compound  space group  case  method  result
BaSrNi2Ru2Ge4  No. 21  on the lattice of BaCaNi2Ru2Ge4  DFT-r2SCAN  avg. NN distance r_NN 2.566 angstrom; average distance from the Sr site to its 16 nearest neighbors 3.387 angstrom
Rb2TlBr3  No. 71  (010) surface plane, 10.1 Å film  DFT-HSE06  avg. NN distance r_NN 3.395 angstrom; separation of the film's two opposite outermost atomic planes 6.851 angstrom; minimum atomic pair distance r_min 3.307 angstrom
Co3Al2Ge  No. 65  on the lattice of Co3Ga2Ge  DFT-r2SCAN  avg. NN distance r_NN 2.454 angstrom; average distance from the Al site to its 14 nearest neighbors 2.645 angstrom
BeZnGe2As4  I-4  +2.25% shear strain between [100] and [001]  DFT-HSE06  avg. NN distance r_NN 2.333 angstrom; d_min(As–first shell) 2.263 angstrom; longest center-to-vertex distance in the As coordination polyhedron 2.459 angstrom
MoReGaC  P-3m1  on the lattice of MoMnGaC  DFT-r2SCAN  avg. NN distance r_NN 2.224 angstrom; average distance from the Re site to its 3 nearest neighbors 2.100 angstrom
IrPtAl2  No. 67  on the lattice of IrCuAl2  DFT-r2SCAN  avg. NN distance r_NN 2.532 angstrom; average distance from the Pt site to its 12 nearest neighbors 2.691 angstrom
Pt6Pd5Si  Cmmm  on the lattice of Pt6Ni5Si  DFT-r2SCAN  avg. NN distance r_NN 2.565 angstrom; average distance from the Pd site to its 12 nearest neighbors 2.662 angstrom
CoAuCuSn3  No. 164  (10-10) surface plane, 3.5 Å film  DFT-r2SCAN  avg. NN distance r_NN 2.562 angstrom; separation of the film's two opposite outermost atomic planes 2.529 angstrom; minimum atomic pair distance r_min 2.506 angstrom
K5H4Br  No. 71  on the lattice of K5H4Cl  DFT-r2SCAN  avg. NN distance r_NN 2.808 angstrom; average distance from the Br site to its 6 nearest neighbors 3.106 angstrom
Hg5Se2Te3  R3m  +1.5% uniaxial strain along [1-100], other dimensions held  DFT-r2SCAN  avg. NN distance r_NN 2.766 angstrom; d_min(Se–first shell) 2.680 angstrom; longest center-to-vertex distance in the Se coordination polyhedron 2.760 angstrom
Zr5Sn2C3  No. 166  on the lattice of Zr5Zn2C3  DFT-r2SCAN  avg. NN distance r_NN 2.431 angstrom; average distance from the Sn site to its 12 nearest neighbors 3.186 angstrom
SrCaZrPbO6  No. 146  +1.6% uniaxial strain along [1-100], other dimensions held  DFT-r2SCAN  avg. NN distance r_NN 2.173 angstrom; d_min(Ca–first shell) 2.398 angstrom; longest center-to-vertex distance in the Ca coordination polyhedron 2.480 angstrom